DFT results

QSGW gives barium tin oxide [R-3c, #167] a calculated band-gap energy of 3.75 eV. In the lab, BaSnO3 (perovskite, Pm-3m) shows a band gap of 3.1 eV.
r2SCAN+rVV10 predicts that C8H7NO2S [P21/c, #14] has a number of electrons in occupied 2p states per C atom of 2.9, a VBM-referenced center of mass of the occupied C 2p partial DOS of -3.77 eV, a number of electrons in occupied 1s states per H atom of 0.7, a VBM-referenced center of mass of the occupied H 1s partial DOS of -4.62 eV, a number of electrons in occupied 2p states per O atom of 4.7 and a VBM-referenced center of mass of the occupied O 2p partial DOS of -3.22 eV.
HSE06 + spin-orbit coupling predicts that electrons in the conduction band of NiAs-type barium monoxide [P63/mmc, #194] has an absolute Seebeck coefficient S(T = 900 K) at doping level N = 1e+18 cm⁻³ of -671 μV K⁻¹, an absolute Seebeck coefficient S(T = 900 K) at doping level N = 1e+19 cm⁻³ of -474 μV K⁻¹, an absolute Seebeck coefficient S(T = 900 K) at doping level N = 1e+20 cm⁻³ of -279 μV K⁻¹ and an absolute Seebeck coefficient S(T = 900 K) at doping level N = 1e+21 cm⁻³ of -114 μV K⁻¹.
HSE06 + spin-orbit coupling gives pyrite-type platinum diantimonide [Pa-3, #205] a Seebeck coefficient at zero doping and 300 K with 1/τ(E) ∝ DOS(E) of 95 μV K⁻¹, a Seebeck coefficient at zero doping and 600 K with 1/τ(E) ∝ DOS(E) of 24 μV K⁻¹ and a Seebeck coefficient at zero doping and 900 K with 1/τ(E) ∝ DOS(E) of 7 μV K⁻¹.
r2SCAN+rVV10 predicts that Na2CaRuCl8 [P2/m, #10] has an effective mass of electrons of 13.00 m₀.
r2SCAN gives silver hexafluorogermanate [P21/c, #14] an energy spacing of the two uppermost valence bands of 0.00 eV.
r2SCAN+rVV10 predicts that Ba2CdNpS5 [Cmc21, #36] has an E_above_hull of 0.0 meV atom⁻¹, an energy of cohesion of 4.83 eV per atom, a theoretical density of 5.44 g/cc and a formation energy with SOC of -1.927 eV per atom.
r2SCAN predicts that Ca2Ni3 [Immm, #71] has an average Bader volume of Ca of 14.0 Å3 and an average Bader volume of Ni of 20.2 Å3.
r2SCAN gives Ca3WN3 [Cmcm, #63] a bulk elastic modulus of 87 GPa.
r2SCAN gives Mg6Au5Zn [Immm] a ħω_p (intraband, unscreened) of 8.02 eV, a smallest eigenvalue of the unscreened plasma frequency tensor of 7.76 eV, a lowest plasmon excitation energy of 8.35 eV, a −ε1/ε2 at 633 nm of 2.3, a total solar absorptance of an opaque surface of 14 % and a light transmittance τv of a 10 nm layer of 23 %.
r2SCAN gives AgAuTa2S4 [P-3m1, #164] a CIELAB lightness L* of 70, an a* of -6, a colour coordinate b* of 17 and a C*ab of 18.
r2SCAN+rVV10 predicts that Y6AuTe3Se2 [C2/m] has a C46 of 19.8 GPa.
r2SCAN shifted to the HSE06 gap predicts that KCuC2 [P42/mmc, #131] has an index of refraction at 589 nm for light polarized perpendicular to the c-axis of 2.17 and a n (E ∥ c, λ = 589 nm) of 1.75.
r2SCAN+rVV10 predicts that Sr(111) on Mo2C(110) (ζ-Fe2N structure) has an ideal work of separation of 2.23 J/m2, a contact angle of 0 deg and an interfacial spacing d of 2.10 Å.
r2SCAN+rVV10 predicts that VSb3Se8 [R-3m, #166] (at 600 K) has a cubic anharmonicity of the forces at classical thermal amplitudes as a percentage of the harmonic term of 25, a percentage share of four-phonon interactions in the scattering of heat-conducting phonons of 10 and a coherences' conductivity κC as a percentage of total lattice thermal conductivity of 5.
r2SCAN+rVV10 predicts that Tl3Tb2HoTe6 [C2/m] has a me* along a of 0.38 m₀, a me* along b of 0.40 m₀ and a me* (⊥ ab) of 5.0 m₀.
r2SCAN gives HoGa3 [R-3m, #166] a ħω_p (intraband, unscreened) of 4.21 eV, a smallest eigenvalue of the unscreened plasma frequency tensor of 3.89 eV, a lowest plasmon excitation energy of 14.35 eV, a −ε1/ε2 at 633 nm of 0.48, a total solar absorptance of an opaque surface of 29 % and a light transmittance τv of a 10 nm layer of 13 %.
r2SCAN+rVV10 shifted to the HSE06 gap predicts that C14H20MnN2O10 [P-1, #2] has a photon energy at which the direct absorption coefficient reaches 1 μm⁻¹ of 4.02 eV, a calculated energy difference ΔE (absorption onset minus band gap) of 0.27 eV, a photon energy at which the direct absorption coefficient reaches 10 μm⁻¹ of 5.25 eV, an α_direct at λ = 589 nm of 0.00 per μm and an ideal solar cell efficiency for a 0.5 μm thick absorber with direct absorption only of 0.0 %.
r2SCAN gives IrPd2Zn3Ga3 [P-62m, #189] an E_f of -0.39 eV per atom.
r2SCAN+rVV10 predicts that C15H12F2O2 [P-1, #2] has an effective mass of electrons of 12.00 m₀.
HSE06 predicts that a Si_{Y}-Al_{Y} pair in cubic yttrium(III) oxide [Ia-3, #206] has a total magnetic moment in charge state +2 of 1 μB, a total magnetic moment in charge state +1 of 0 μB and a total magnetic moment in charge state -1 of 0 μB.
r2SCAN + spin-orbit coupling predicts that valence-band holes in pyrite-type stannic oxide [Pa-3, #205] has an absolute Seebeck coefficient S(T = 900 K) at doping level N = 1e+18 cm⁻³ of 898 μV K⁻¹, an absolute Seebeck coefficient S(T = 900 K) at doping level N = 1e+19 cm⁻³ of 703 μV K⁻¹, an absolute Seebeck coefficient S(T = 900 K) at doping level N = 1e+20 cm⁻³ of 505 μV K⁻¹ and an absolute Seebeck coefficient S(T = 900 K) at doping level N = 1e+21 cm⁻³ of 306 μV K⁻¹.
HSE06 predicts that ZrRhPdCu [Pmmm, #47] (on the lattice of ZrRhPdAu) has a calculated band-gap energy of 0.00 eV.
r2SCAN+rVV10 gives Fm-3m CaS (100) with a Pbam PbZrO3 (001) overlayer an ideal work of separation of 1.70 J/m2, a shortest interatomic distance across the interface of 2.43 Å and an interface dipole of -0.160 eV.
r2SCAN predicts that RuTeSe [P213, #198] has an effective mass of electrons of 0.35 m₀.
r2SCAN predicts that RhSnSb [P21/c, #14] has an E_f of -0.39 eV per atom.
r2SCAN predicts that Li2ScHO2 [P-3m1, #164] has a net magnetization of 0.00 μB per atom.
r2SCAN predicts that the (01-12) Sr4BiO6 surface [R-3c, #167] (terminated by a half layer of Bi, with O beneath) has an azimuthally averaged tensile surface stress of 1.1 N/m.
r2SCAN predicts that Y2Mg3Ag4 [P-3m1, #164] has a shortest Ag–Ag distance of 2.72 Å, a nearest-neighbour Mg–Ag distance of 2.88 Å and a nearest-neighbour Y–Ag distance of 2.96 Å.
r2SCAN gives K2CaCr2O8·2H2O [P-1] a number of electrons in occupied 1s states per H atom of 0.3 and a VBM-referenced center of mass of the occupied H 1s partial DOS of -6.64 eV.
r2SCAN gives Ca2Co3As4 [P-4m2, #115] a net magnetization of 0.28 μB per atom.
r2SCAN gives Y3RhIr2ZnIn2 [Amm2] an average Bader volume of Y of 15.0 Å3, an average Bader volume of Rh of 22.8 Å3, an average Bader volume of Ir of 28.6 Å3, an average Bader volume of Zn of 16.5 Å3 and an average Bader volume of In of 21.0 Å3.